Calculated properties

formula; space group; system; functional; remark; result
NaH3Se2O6 (sodium trihydrogen selenite); P21/c; -; r²SCAN+rVV10; -; magnetic moment per atom 0.00 μB/atom
Pd7InGe2; I4/mmm; -; r2SCAN; -; "palladium 4d occupation number per atom 9.3; normalized first moment of the occupied Pd 4d projected density of states about E_F -3.20 eV; indium 5s occupation number per atom 1.1; normalized first moment of the occupied In 5s projected density of states about E_F -6.14 eV; indium 5p occupation number per atom 2.0; normalized first moment of the occupied In 5p projected density of states about E_F -3.67 eV"
Sr4Pt2Au; R-3m; -; r2SCAN; metallic, and in good metals electrons carry most of the heat; "Pugh ratio (K/G) 2.43; compressional wave velocity 2.91 km/s; shear sound velocity 1.50 km/s; Debye-averaged speed of sound 1.68 km/s; Debye temperature θ_D 163 K; minimum lattice thermal conductivity 0.35 W/m·K"
Cd2Te3O8; C2/c; temperature: 300; Boltzmann equation in PET-MAD, on a structure that the potential relaxed and DFT didn't; -; "direction-averaged LTC in the isotopically pure limit at room temperature (MLP-based phonon BTE) 1.20 W/m·K; MLIP-BTE fraction of phonon thermal conductivity arising from intermode tunneling at room temperature 28.85 %; four-phonon scattering fraction for heat-carrying phonons at room temperature (BTE, MLIP) 17.1 %; MLIP-BTE mean free path Λ_50 at 50% thermal conductivity accumulation at room temperature 10.3 nm"
HfAu4; I4/m; -; HSE06; -; atomic volume 17.8 Å^3/atom
Y2AgZn4Al3; P-4m2; -; r2SCAN; -; "⟨V_Bader⟩(Y) 17.0 Å^3; ⟨V_Bader⟩(Ag) 22.3 Å^3; ⟨V_Bader⟩(Zn) 21.9 Å^3; ⟨V_Bader⟩(Al) 14.0 Å^3"
HfTi3As4; P3m1; -; r2SCAN; metallic, and in good metals electrons carry most of the heat; "Pugh ratio (K/G) 1.64; compressional wave velocity 5.67 km/s; shear sound velocity 3.29 km/s; Debye-averaged speed of sound 3.65 km/s; Debye temperature θ_D 415 K; minimum lattice thermal conductivity 0.99 W/m·K"
Ba2NdNbO6 (barium neodymium niobate); Fm-3m; hole-type charge carriers; HSE06; -; "Seebeck coefficient S at room temperature and doping concentration 1e+18 cm⁻³ 753 uV/K; Seebeck coefficient S at room temperature and doping concentration 1e+19 cm⁻³ 555 uV/K; Seebeck coefficient S at room temperature and doping concentration 1e+20 cm⁻³ 358 uV/K; Seebeck coefficient S at room temperature and doping concentration 1e+21 cm⁻³ 170 uV/K"
HfRhZn3; P21/m; -; r2SCAN; -; "electric field gradient V_zz at Hf -18.4 ×10²¹ V/m²; quadrupole asymmetry parameter for hafnium 0.77; absolute value of eQV_zz/h at the hafnium nucleus 1501 MHz; position of the highest-frequency peak in the hafnium NQR spectrum 301 MHz; electric field gradient V_zz at Rh 5.84 ×10²¹ V/m²; quadrupole asymmetry parameter for rhodium 0.83"
Sr3Ga3Ge2SbO14; P321; -; HSE06; -; atomic volume 13.6 Å^3/atom
InGaZnO4 (IGZO); P2/m; Zn_Ga-V_In, chemically ordered alloy; HSE06; "Zn_Ga–v_In(+1) can rearrange into a lower defect; the host may rearrange around Zn_Ga–v_In(+1); a lower state of Zn_Ga–v_In(+1) may be missing; Zn_Ga–v_In can rearrange into a lower defect; the host may rearrange around v_In(0)"; complex binding energy (Zn_Ga (q = +1) + V_In (q = 0) → (Zn_Ga-V_In) (q = +1), isolated defects minus complex) 1.10 eV
CaTlInPbCl6; R3; -; PBEsol; doubtful; directionally averaged hole effective mass (harmonic mean) 5.254 m₀
CaSn2O3; Pnma; at 600 K; r²SCAN+rVV10; -; "phonon thermal conductivity 2.9 W/m·K; phonon thermal conductivity of the isotopically pure crystal 2.9 W/m·K; lattice thermal conductivity κ_L for 100 nm grains 2.1 W/m·K; lattice thermal diffusivity 1.3 mm²/s; isochoric heat capacity per unit volume 2.21 MJ/(m³ K); specific-heat-weighted anharmonic phonon linewidth in percent of frequency 5.1"
Mg2RuGa3; R-3m; -; PBEsol; -; "resistivity–mean free path product in the basal plane 14.75 10⁻¹⁶ Ω m²; ρλ product along [001] 18.86 10⁻¹⁶ Ω m²; Hill-averaged Poisson ratio 0.251; longitudinal sound velocity v_l (polycrystalline) 5.507 km/s; transverse elastic wave velocity in the polycrystal 3.176 km/s; Debye characteristic temperature from elastic data 414.2 K"
HfZrZn2; P4/mmm; -; r2SCAN; -; "electric field gradient V_zz at Hf 1.78 ×10²¹ V/m²; quadrupole asymmetry parameter for hafnium 0.00; absolute value of eQV_zz/h at the hafnium nucleus 145 MHz; position of the highest-frequency peak in the hafnium NQR spectrum 31.0 MHz; electric field gradient V_zz at Zr -0.78 ×10²¹ V/m²; quadrupole asymmetry parameter for zirconium 0.00"
AuBiOTe; Cmme; -; SCAN; doubtful: it includes the strain energy of another functional's geometry; formation energy -0.54 eV per atom